Simulation summary

1. La3Ir2 [R-3]: r2SCAN meta-GGA avg. Bader charge (La) 1.24 e, avg. Bader charge (Ir) -1.85 e
2. Ba2Ir3AgSn4 [P-4m2]: r2SCAN meta-GGA formation energy from the elements -0.44 eV atom⁻¹
3. orthorhombic Cs₅OCl₂F [#36]: r2SCAN+rVV10 calculated bandgap 2.02 eV
4. face-centered cubic gold(100)/orthorhombic cobalt sulfarsenide (010): r2SCAN+rVV10 minimum interfacial distance 2.41 Å, interface dipole potential 0.19 eV